First-principles data

Fe1 Ga3 V12 [Pmmm]
functional: r²SCAN
V 3d partial density of states at the Fermi level per eV per V atom: 1.22
Fe 3d partial density of states at the Fermi level per eV per Fe atom: 0.47
Ga 4s partial density of states at the Fermi level per eV per Ga atom: 0.019
Ga 4p partial density of states at the Fermi level per eV per Ga atom: 0.19

Cr1 O6 Rh2 [P-31m]
functional: r²SCAN
Cr 3d partial density of states at the Fermi level per eV per Cr atom: 0.52
Rh 4d partial density of states at the Fermi level per eV per Rh atom: 0.49
O 2p partial density of states at the Fermi level per eV per O atom: 0.26